First-principles data

Calculations on Ge2SiO6 in C2/m with r²SCAN+rVV10 yield a magnetic moment of 0.00 μB per formula unit.
Calculations on Zn₃B₂O₆ in No. 58 with r²SCAN+rVV10 yield a magnetic moment of 0.00 μB per formula unit.
With DFT (r2SCAN), we obtain for Co2Ni2Ir5 in C2/m a magnetic moment of 6.97 μB per formula unit.
With DFT (r2SCAN), we obtain for Sc2ZrTaN5 in Cm a magnetic moment of 0.00 μB per formula unit.
With r²SCAN+D4, we obtain for AsPS₃ in No. 5 a magnetic moment of 0.00 μB per formula unit.
With r²SCAN+U, we obtain for Fe₈CoZn₃O₁₆ in No. 160 a magnetic moment of 0.00 μB per formula unit.
With DFT (LDA), we obtain for V₂TaC₂ in No. 166 a magnetic moment of 0.00 μB per formula unit.
Calculations on ReMg₃N₄ in No. 31 with DFT (r2SCAN) yield a magnetic moment of 1.00 μB per formula unit.
With DFT (r2SCAN), we obtain for tetragonal PbTeO₃ a magnetic moment of 0.00 μB per formula unit.
Calculations on skutterudite Fe₄BaSb₁₂ with DFT (r2SCAN) yield a magnetic moment of 0.00 μB per formula unit.
With DFT (r2SCAN), we obtain for TiFe3 in Fm-3m a magnetic moment of 5.42 μB per formula unit.
With r²SCAN+D3(BJ), we obtain for VZrS₂Se₂ in No. 10 (remark: another spin order may be lower) a magnetic moment of 1.07 μB per formula unit.